formula; space group; method; result
monoclinic NaNi₄O₈; C2/m; DFT-r2SCAN; "unit-cell volume 306.5 Å³; number of formula units Z 2"
H4Pb2CuO4I2; P4mm; SevenNet-l3i5 (machine-learned potential); cell volume V (Z = 1) 238.3 Å³